Calculated properties

[r2SCAN meta-GGA] orthorhombic In2VO4(AsO4) (space group Amm2): total magnetic moment per atom = 0.00 μ_B/atom
[r2SCAN+rVV10] tetragonal Pb3ZrO5 (space group I4mm): total magnetic moment per atom = 0.00 μ_B/atom
[r2SCAN meta-GGA] rhombohedral CaAg3F12 (space group R-3c): total magnetic moment per atom = 0.06 μ_B/atom
[r2SCAN meta-GGA] triclinic K2AgPbF8 (space group P-1): total magnetic moment per atom = 0.08 μ_B/atom
[r2SCAN meta-GGA] cubic V6InGe (space group Pm-3): total magnetic moment per atom = 0.00 μ_B/atom
[r2SCAN+rVV10] hexagonal LiAt (space group P6_3/mmc): total magnetic moment per atom = 0.00 μ_B/atom
[r2SCAN meta-GGA] BaGe2O5 (space group Cmce): total magnetic moment per atom = 0.00 μ_B/atom
[r2SCAN meta-GGA] Ni5Ga (space group Cmmm): total magnetic moment per atom = 0.38 μ_B/atom
[r2SCAN+rVV10] rhombohedral ZnPdF6 (space group R-3): total magnetic moment per atom = 0.00 μ_B/atom
[DFT-LDA] cubic MnRhCoAl (space group F-43m): total magnetic moment per atom = 1.00 μ_B/atom
[r2SCAN meta-GGA] rhombohedral Ca2Rh3P (space group R-3m): total magnetic moment per atom = 0.00 μ_B/atom
[DFT-LDA] tetragonal InTiTe2 (space group P4/mmm): total magnetic moment per atom = 0.40 μ_B/atom
[r2SCAN meta-GGA] Ti2SnC MAX phase (space group P63/mmc): total magnetic moment per atom = 0.00 μ_B/atom
[r2SCAN meta-GGA] VNi14Zn (space group P4/mmm): total magnetic moment per atom = 0.44 μ_B/atom
[HSE06 hybrid DFT] La24GaTi7O48 (space group Cm) (remark: the magnetic order is undecided): total magnetic moment per atom = 0.01 μ_B/atom
[r2SCAN meta-GGA] tetragonal ZrNi15Sb4 (space group P4/mmm): total magnetic moment per atom = 0.04 μ_B/atom
[HSE06 hybrid DFT] monoclinic CaFeO3 (space group P2_1/c): total magnetic moment per atom = 0.80 μ_B/atom
[DFT (PBEsol)] monoclinic Au5Ni4 (space group C2/m), moments aligned ferromagnetically (remark: doubtful): total magnetic moment per atom = 0.12 μ_B/atom
[r2SCAN meta-GGA] monoclinic Mg2Sn9O13 (space group C2/m): total magnetic moment per atom = 0.00 μ_B/atom
[r2SCAN meta-GGA] tetragonal Mn4Co2SnSi (space group P-4m2), 2:2 superlattice (remark: doubtful): total magnetic moment per atom = 0.92 μ_B/atom
[r2SCAN+U] monoclinic MgTi11O20 (space group Cm): total magnetic moment per atom = 0.00 μ_B/atom
[r2SCAN meta-GGA] monoclinic Ba12Ga6Al (space group C2/m): total magnetic moment per atom = 0.01 μ_B/atom
[r2SCAN+U] rhombohedral InCr2VO6 (space group R3): total magnetic moment per atom = 0.00 μ_B/atom
[r2SCAN meta-GGA] Ti12Sn3Sb (space group Pmmm): total magnetic moment per atom = 0.84 μ_B/atom
[r2SCAN meta-GGA] monoclinic Ba6Ag3Zn (space group P2_1/m): total magnetic moment per atom = 0.02 μ_B/atom
[r2SCAN meta-GGA] monoclinic Hf2VPd4As4 (space group Pm): total magnetic moment per atom = 0.13 μ_B/atom
[r2SCAN meta-GGA] tetragonal RuNi8(100) slab (space group I4/mmm), film thickness 11.2 Å: total magnetic moment per atom = 0.88 μ_B/atom
[DFT-LDA] tetragonal CrPt6In (space group P4/mmm): total magnetic moment per atom = 0.28 μ_B/atom
[HSE06 hybrid DFT] rhombohedral Na2NiO2 (space group R-3m) (remark: doubtful: it relaxed to a cell whose proportions differ from the given one's by over 8%): total magnetic moment per atom = 0.40 μ_B/atom
[r2SCAN meta-GGA] CsRbSc6In6(NO2)2F40 (space group P-1): total magnetic moment per atom = 0.00 μ_B/atom
[DFT (PBEsol)] cubic NiTaF6 (space group Fm-3m), constrained to the PdTaF6 lattice: total magnetic moment per atom = 0.12 μ_B/atom
[r2SCAN+U] Fe3Te3O9(TeO3) (space group P21/c): total magnetic moment per atom = 0.00 μ_B/atom